Na5CuO2Te (P4/mmm)
functional: MN15-L
theoretical direct gap Eg,dir: 1.382 eV

K2NaZn2H5C4O14 (P21/c)
functional: r²SCAN+rVV10
C 2p electron count per atom (filled states): 1.4
carbon 2p band centre (filled states only, valence band top at zero): -6.08 eV
O 2p electron count per atom (filled states): 4.9
oxygen 2p band centre (filled states only, valence band top at zero): -3.46 eV

Cu₂InAlS₄ (I4̄2m)
functional: r²SCAN
effective LO phonon energy ħω_LO: 36 meV

HfNb₅Mo₆ (Immm)
functional: r²SCAN
color coordinate L*: 79
redness (a*): 2
yellowness (b*): 0.00
C*ab: 2

non-crystalline O₆₀La₂₀Al₂₀, Na in an interstitial position (Naᵢ), site-averaged
functional: HSE
remark: this method missed its lab check; a learned potential made the glass; only 2 of 6 sites gave a value
ε_vert(0→+1) − E_VBM: 3.52 eV
vertical trap depth below the conduction band edge for q = 0 → +1: 1.72 eV

RbScSnI₆ (P312)
functional: r²SCAN+rVV10
energy above the convex hull: 42 meV atom⁻¹
atomisation energy per atom: 3.08 eV/atom
volumetric mass density: 4.17 g cm⁻³
formation energy E_f calculated with spin–orbit coupling (SOC): -1.150 eV/atom

Na₅Gd₄Si₄O₁₆F (I4̄)
functional: r²SCAN
stiffness coefficient c16: -4.0 GPa

theta-Al₂O₃ (C2/m), N atom occupying an O lattice site (NO)
functional: HSE
(3+/2+) CTL above the VBM: 0.41 eV
(3+/2+) CTL below the CBM: 6.16 eV
(2+/+) CTL above the VBM: 0.57 eV
(2+/+) CTL below the CBM: 6.00 eV
(+/0) CTL above the VBM: 1.30 eV
(+/0) CTL below the CBM: 5.27 eV

Tl₆TeO₆ (R3̄)
functional: r²SCAN
minimum tellurium–oxygen bond distance d_min: 1.95 Å
minimum thallium–oxygen bond distance d_min: 2.47 Å

Sc₂ZnN (Cmcm)
functional: MACE-MPA-0 (machine-learned potential)
modulus of rigidity (Hill average): 66.90 GPa
Young's modulus (Voigt–Reuss–Hill average): 163.8 GPa
VRH Poisson's ratio: 0.224
longitudinal wave speed cL in a polycrystal: 6.399 km s⁻¹
polycrystalline transverse sound velocity: 3.817 km s⁻¹
Debye temperature from elastic wave velocities: 506.6 K

RhPd₅Al₆ (Cmmm)
functional: r²SCAN
imaginary part of the interband dielectric function at 3 eV: 6.5
imaginary part of the interband dielectric function at 5 eV: 5.2

Ca2Pd3Al4Si (P-4m2)
functional: r²SCAN
imaginary part of the interband dielectric function at 3 eV: 6.5
imaginary part of the interband dielectric function at 5 eV: 5.6

MnZrSe₃ (R3̄)
functional: r²SCAN+rVV10
volumetric mass density: 5.43 g cm⁻³
decomposition energy (negative if stable): 53 meV atom⁻¹
atomisation energy per atom: 4.77 eV/atom

NaCdCrCl₆ (P3̄1c)
functional: r²SCAN+U+rVV10
electron density-of-states effective mass: 13 mₑ
NC (300 K): 1.2e+21 cm^-3
splitting between the lowest CB and the next like-spin CB: 0.00 eV
hole eff. mass: 5.0 mₑ
DOS effective mass m*_DOS (holes): 4.6 mₑ
effective DOS Nv (T = 300 K): 2.5e+20 cm^-3

C₇H₁₂Li₂O₁₁S (P1̄), (11̄0) surface plane, O-terminated, with H beneath
functional: r²SCAN+rVV10
mean tensile surface stress (τ11 + τ22)/2: 0.1 N/m

Ta₃GaSi (Pmc2₁)
functional: r²SCAN
theoretical bandgap: 0.0 eV